Calculated properties

According to r2SCAN with HSE06 band edges, N on S's site in Zn2SeS (P-4m2) has an acceptor ionization energy (-/0) of 0.10 eV and a (-/0) defect level below the bottom of the conduction band of 2.66 eV.
According to HSE06 hybrid DFT, Oᵢ in α-Bi₂O₅Se (remark: further charges may be stable) has a (2-/0) defect level above the top of the valence band of 2.48 eV and a (2-/0) defect level below the bottom of the conduction band of 1.58 eV.
At the r2SCAN with HSE06 band edges level, interstitial Ti in TiO2(B) (C2/m) (remark: further charges may be stable) shows a (3+/4+) defect level above the top of the valence band of 2.93 eV, a (3+/4+) defect level below the bottom of the conduction band of 1.44 eV, a (2+/3+) defect level above the top of the valence band of 3.46 eV and a (2+/3+) defect level below the bottom of the conduction band of 0.92 eV.
At the HSE06 hybrid DFT level, Al on Ge's site in K2GeSe3 (P-1) (remark: further charges may be stable) shows a (0/+) defect level above the top of the valence band of 0.64 eV, a donor ionization energy (0/+) of 2.02 eV, an acceptor ionization energy (-/0) of 0.69 eV and a (-/0) defect level below the bottom of the conduction band of 1.97 eV.
At the HSE06 hybrid DFT level, Ni_Mg in Hg₃MgTe₄ (P4̄3m) shows an acceptor ionization energy (-/0) of 0.75 eV and a (-/0) defect level below the bottom of the conduction band of 0.02 eV.
At the HSE06 hybrid DFT level, Sᵢ in Cd₃S₄Zn (P4̄3m) shows a (+/2+) defect level above the top of the valence band of 0.20 eV, a (+/2+) defect level below the bottom of the conduction band of 2.13 eV, a (0/+) defect level above the top of the valence band of 0.59 eV and a donor ionization energy (0/+) of 1.74 eV.
According to DD-RSH-CAM, Hᵢ in double perovskite Ca₂INaO₆ has a (-/+) defect level above the top of the valence band of 5.07 eV and a (-/+) defect level below the bottom of the conduction band of 2.02 eV.
According to r2SCAN meta-GGA, W_Zr in amorphous ZrO₂ (average over sites) (remark: the same calculation in HSE06 failed its lab check; a learned potential made the glass) has a (+/2+) defect level above the top of the valence band of 2.39 eV, a (0/+) defect level above the top of the valence band of 2.94 eV and an acceptor ionization energy (-/0) of 3.49 eV.
According to HSE06 hybrid DFT, V_Ag in AgAlSeTe (I2₁2₁2₁) has an acceptor ionization energy (-/0) of 0.10 eV and a (-/0) defect level below the bottom of the conduction band of 1.97 eV.
According to r2SCAN with HSE06 band edges, Li_Mg in high-pressure clinoenstatite (MgO₃Si) (C2/c) (4e site (0, 0.73, 0.25)) (remark: further charges may be stable) has an acceptor ionization energy (-/0) of 1.83 eV and a (-/0) defect level below the bottom of the conduction band of 4.81 eV.
According to DD-RSH-CAM, Si_In in thortveitite-type In₂O₇Si₂ (remark: further charges may be stable) has a (0/+) defect level above the top of the valence band of 6.04 eV, a donor ionization energy (0/+) of 0.48 eV, an acceptor ionization energy (-/0) of 6.12 eV and a (-/0) defect level below the bottom of the conduction band of 0.40 eV.
According to r2SCAN with HSE06 band edges, O_As in As₄CdGa₄Se (R3m) (site 3a: 0 0 0.05) has a (-/+) defect level above the top of the valence band of 0.80 eV and a (-/+) defect level below the bottom of the conduction band of 0.31 eV.